Y₆RhSb₂ (P6̄2m)
functional: r2SCAN+rVV10
calculated band gap with spin-orbit coupling: 0.00 eV

Tl5RhO4 (C2/m)
functional: HSE06 hybrid DFT
calculated band gap with spin-orbit coupling: 0.00 eV